Simulation summary

At the r2SCAN+rVV10 with HSE06 band edges level, an Al<sub>3</sub>Sc(111) coating on SiO<sub>2</sub>(001) (α-cristobalite structure) shows a Φ<sub>Bn</sub> of 2.73 eV.
According to r2SCAN with HSE06 band edges, PtAl<sub>2</sub> on GaAs(110) (remark: this method failed its lab check) has a Φ<sub>Bn</sub> of 0.60 eV and a Φ<sub>Bp</sub> of 0.63 eV.
At the r2SCAN+rVV10 with HSE06 band edges level, Pm-3m TiIr3(110) on Fm-3m CdF2(110), fit 2 (remark: this method failed a lab check: a barrier's change between two metals on one substrate) shows a Φ<sub>Bn</sub> of 0.318 eV and a Φ<sub>Bp</sub> of 4.91 eV.
At the r2SCAN with hybrid band edges level, an amorphous Mg<sub>2</sub>Ta<sub>2</sub>O<sub>7</sub>/single-layer WS<sub>2</sub> stack (remark: a learned potential made the glass; this method failed its lab check) shows a ΔE<sub>c</sub> (barrier for electrons) of 1.782 eV and a ΔE<sub>v</sub> (barrier for holes) of 2.42 eV.
At the r2SCAN+rVV10 with HSE06 band edges level, P4/mmm MnPd(001) on Cmc21 BaMgF4(010) (remark: this method failed a lab check: a barrier's change between two metals on one substrate) shows a Φ<sub>Bn</sub> of 3.23 eV and a Φ<sub>Bp</sub> of 6.24 eV.
At the r2SCAN with HSE06 band edges level, CoIn<sub>3</sub> on 3C-SiC(001) (remark: this method failed its lab check) shows a Φ<sub>Bn</sub> of 0.57 eV and a Φ<sub>Bp</sub> of 1.65 eV.
At the r2SCAN with hybrid band edges level, an amorphous TiO<sub>1.22</sub>N<sub>0.52</sub>/4H-SiC stack (remark: a learned potential made the glass; this method failed a lab check: barrier for electrons) shows a ΔE<sub>c</sub> (barrier for electrons) of -0.829 eV.
According to r2SCAN with HSE06 band edges, VB2 on Cd2SeTe(001) (remark: this method failed its lab check) has a Φ<sub>Bn</sub> of -0.12 eV and a Φ<sub>Bp</sub> of 1.22 eV.
According to r2SCAN+rVV10 with HSE06 band edges, P-3m1 SiTe2(0001) on Fm-3m NaH(100), fit 2 (remark: this method failed a lab check: a barrier's change between two metals on one substrate) has a Φ<sub>Bn</sub> of 4.44 eV and a Φ<sub>Bp</sub> of 0.453 eV.
According to r2SCAN with HSE06 band edges, InBi on c-BN(001) (remark: this method failed its lab check) has a Φ<sub>Bn</sub> of 4.49 eV and a Φ<sub>Bp</sub> of 1.29 eV.
At the r2SCAN+rVV10 with HSE06 band edges level, Pm-3m ZrIr3(110) on F-43m AlP(110) (remark: this method failed a lab check: a barrier's change between two metals on one substrate) shows a Φ<sub>Bn</sub> of 0.763 eV and a Φ<sub>Bp</sub> of 1.50 eV.
At the r2SCAN with hybrid band edges level, an amorphous Al<sub>0.9</sub>Ba<sub>0.1</sub>O<sub>1.45</sub>/GaN stack (remark: a learned potential made the glass; this method failed a lab check: barrier for electrons) shows a ΔE<sub>c</sub> (barrier for electrons) of 2.80 eV.
According to r2SCAN+rVV10 with HSE06 band edges, Ag(100)/single-layer GeS (remark: this method failed a lab check: a barrier's change between two contacts, against spectra) has a Φ<sub>Bn</sub> of 0.75 eV and a Φ<sub>Bp</sub> of 1.649 eV.
According to r2SCAN with HSE06 band edges, NiZn on BAs(001) (remark: this method failed its lab check) has a Φ<sub>Bn</sub> of 1.38 eV and a Φ<sub>Bp</sub> of 0.38 eV.
At the r2SCAN with HSE06 band edges level, Nb<sub>3</sub>Pt on GaP(110) (remark: this method failed its lab check) shows a Φ<sub>Bn</sub> of 1.21 eV and a Φ<sub>Bp</sub> of 1.03 eV.
According to r2SCAN+rVV10 with HSE06 band edges, MoSe<sub>2</sub>(0001) [P6<sub>3</sub>/mmc] covered by Ti<sub>3</sub>Al(0001) [P6<sub>3</sub>/mmc] (remark: this method failed a lab check: a barrier's change between two metals on one substrate) has a Φ<sub>Bn</sub> of 0.646 eV and a Φ<sub>Bp</sub> of 0.756 eV.